Simulation summary

Formula, Symmetry, System, Functional, Remark, Result
triclinic Na₂S₂O₈, P1̄, at a temperature of 300 K, r²SCAN, -, constant-volume volumetric heat capacity ρc_v 2.18 MJ/(m³ K)
monoclinic CaEu₂Cu₂O₆, C2/c, -, HSE, -, theoretical Eg^dir 1.81 eV
triclinic BaHgSn₂Cl₈, P1̄, -, r2SCAN+rVV10, -, mean Bader basin volume V_Bader of Ba 28.2 Å^3; mean Bader basin volume V_Bader of Hg 23.0 Å^3; mean Bader basin volume V_Bader of Sn 25.2 Å^3; mean Bader basin volume V_Bader of Cl 30.7 Å^3
BaPuO2(TeO3)2, C2/m, -, r2SCAN+rVV10, -, mh* (∥ layers) 13 m₀; mh* (DOS) 12 m₀; valence-band effective DOS at 300 K 9.9e+20 per cm³; separation of the two highest valence bands in the VBM spin channel 0.18 eV; energy offset to the valence-band maximum of the other spin channel 0.31 eV
Al27Sb26N, P1, -, "the study of doping limits (r2SCAN, against HSE06's band edges)", -, "n-type doping limit below the conduction band minimum -0.09 eV; Fermi-level limit for hole doping, measured upward from the top of the valence band -0.37 eV"
monoclinic CaV₄O₈, Cm, "(010) surface, CaV₄O₈ termination above CaV₄O₈", r²SCAN, -, surface energy 1.32 J/m^2
monoclinic Ge₃Cl₅F, Cm, -, r2SCAN+rVV10 shifted to the HSE06 gap, -, static refractive index n(0) 2.01; clamped-ion dielectric permittivity ε(∞) 4.05; n(589 nm) 2.10; long-wavelength birefringence 0.132; Δn(589 nm) 0.168; constringence 16
rhombohedral Ca₃ZnSc₃S₈, R3̄m, -, r²SCAN, -, volume per atom 20.9 A^3/atom
monoclinic PrCm₅N₆, C2/m, -, HSE, 4f levels left out, theoretical band gap in one spin channel 1.96 eV
monoclinic WO₃, P2₁/c, at a temperature of 300 K, r²SCAN, -, a-axis lattice thermal conductivity 11 W/(m K); κ_lat (b axis) 8.3 W/(m K); LTC along the c-axis 6.2 W/(m K)
monoclinic CsRb₂Bi₃Te₂SSe₃, Cm, -, r²SCAN, -, volume per atom 34.7 A^3/atom
orthorhombic Ba₂CuSnS₅, Cmc2₁, -, r2SCAN+rVV10, -, crystallographic density Dx 4.55 g/cc